crystal & symmetry & case & method & remark & calculated band gap Eg [eV] \\
\hline
Al5P3As2 & C2, no. 5 & lattice parameters set to Ga5P3As2 values & DFT-HSE06 & - & 2.2 \\
Sc3InAlN5 & Imm2 & - & PBE0 & - & 2.9 \\
C20H17F5N2O2 & P1, no. 1 & - & DFT-HSE06 & - & 5.3 \\
Hf3GaC2 & R-3m, no. 166 & - & DFT-r2SCAN & - & 0.0 \\
RbK2NaBr4 & P2/m, no. 10 & biaxially strained by +3% in the (001) plane & HSE03 & - & 4.9 \\
Pd3Sc2S6 & Im-3m, no. 229 & - & HSE06 with spin-orbit coupling & - & 2.4 \\
HgMn3STe3 & Amm2 & - & DFT-HSE06 & not the ground state; doubtful & 0.3 \\
AgCu2In4 & R-3m, no. 166 & - & DFT-HSE06 & - & 0.0 \\
Ba6AuAs & P-31c & - & DFT-r2SCAN & - & 0.0 \\
HfGa7 & Fm-3m, no. 225 & - & DFT-r2SCAN & - & 0.0 \\
C5FeO5 & C2/c, no. 15 & biaxially strained by +2.4% in the (100) plane & MN12-SX & - & 4.8 \\
Cd2TeSe & R3m, no. 160 & - & HSE06+D3 & - & 1.1 \\
Sr2HfO4 & I41/acd, no. 142 & - & DFT-HSE06 & - & 5.5 \\
Pb3Sn2S3Se2 & I4mm & (110) surface, 8.9 Å film & GAM & - & 0.9 \\
InGa7As8 & R3m, no. 160 & - & DFT-HSE06 & - & 0.9 \\
MnGaAlSe4 & I-4, no. 82 & - & DFT-HSE06 & - & 3.1 \\
Cd2TeS & I-42d, no. 122 & - & GW (G0W0 from r²SCAN) & - & 1.8 \\
Sn2SSe & - & sheet, +2.25% biaxial strain in its plane & WC & - & 1.1 \\
CaNiGeSi2 & I4mm & - & DFT-HSE06 & - & 0.0 \\
copper arsenate & P-1, no. 2 & - & DFT-HSE06 & - & 4.0 \\
PtSnSe4 & C2/m, no. 12 & - & r²SCAN+rVV10 & - & 0.8 \\
Zr4RuAlC2 & P-6m2, no. 187 & - & DFT (LDA) & - & 0.0 \\
KCuNpS3 & Cmcm, no. 63 & - & DFT-HSE06 & - & 2.0 \\
NaBa4Al2B8O18Cl3 & P42nm, no. 102 & - & DFT-HSE06 & - & 6.1 \\